Calculated properties

According to AM05, NbVRh4Sn2 (space group Cmmm) (remark: not the ground state; doubtful: it includes the strain energy of another functional's geometry) has an alloy formation enthalpy from the I4/mmm parent compounds VRh2Sn and NbRh2Sn of 5.799 meV/atom.